Calculated properties

compound; symmetry; functional; result
Pb3SnO; Pm-3m; r2SCAN meta-GGA; "cell volume V 128.7 Å³; number of formula units Z 1"
antiperovskite Sc3InN; Pm-3m; DFT-LDA; cell volume (5 atoms) 83.12 Å³
diyttrium carbide electride; -; optB86b-vdW; "unit cell volume (hexagonal axes) 202.4 Å³; number of atoms in the cell 9"
Ti2V2C3; C2/m; r2SCAN meta-GGA; "unit cell volume (Z = 2) 150.9 Å³; volume per atom 10.78 Å³"
BaN6; P21/m; vdW-DF3-opt2; unit cell volume (14 atoms) 224.2 Å³
Ti2Ta2O9; Pmmn; r2SCAN meta-GGA; "volume of the conventional unit cell 370.2 Å³; number of formula units Z 2"
HgH10C6O2; P21/c; r2SCAN+rVV10; cell volume V (Z = 4) 714.4 Å³
Mg3Ti9O20; P1; r2SCAN+U; "unit cell volume 736.0 Å³; number of atoms in the cell 64"
LaTe3 (lanthanum tritelluride); Cmcm; optB88-vdW; "unit cell volume 526.4 Å³; number of atoms in the cell 16; volume per atom 32.90 Å³"
Cu2MoO4; R-3; r2SCAN+U; cell volume (hexagonal axes, 126 atoms) 1801 Å³
Tl2Y2SnTe5; R3m; r2SCAN meta-GGA; "volume of the conventional unit cell (hexagonal axes) 1042 Å³; number of atoms in the cell 30"
RbMnPaS3; Cmcm; r2SCAN+rVV10; "unit cell volume 608.2 Å³; number of formula units Z 4; volume per atom 25.34 Å³"